Calculated properties

orthorhombic MgZrZnAl (No. 47) by r²SCAN -> Zr quadrupolar coupling constant CQ (absolute value) 10.8 MHz, highest NQR transition frequency for Zr 3.06 MHz, main component Vzz of the EFG tensor at Zn 4.95 ×10²¹ V/m², EFG asymmetry (Zn) 0.28, Zn quadrupolar coupling constant CQ (absolute value) 14.6 MHz, highest NQR transition frequency for Zn 4.31 MHz
monoclinic Li2YScS4 (No. 10) by PBEsol (remark: doubtful) -> electron effective mass m* 0.51 m_0
triclinic Sc2S3 (No. 2), electron transport by HSE06+SOC -> 900 K Seebeck coefficient when doped to 1e+18 carriers per cubic centimeter -728 μV K⁻¹, 900 K Seebeck coefficient when doped to 1e+19 carriers per cubic centimeter -530 μV K⁻¹, 900 K Seebeck coefficient when doped to 1e+20 carriers per cubic centimeter -331 μV K⁻¹, 900 K Seebeck coefficient when doped to 1e+21 carriers per cubic centimeter -138 μV K⁻¹
monoclinic Na2Ga2GeO6 (No. 12), fluorine incorporated on the oxygen sublattice (F_O), Wyckoff position 8j (0.22, 0.16, 0.69), chemical potential limit giving the lowest defect formation energy by r2SCAN with HSE06 band edges (remark: further charges may be stable) -> formation energy (EF = Eg/2) 0.32 eV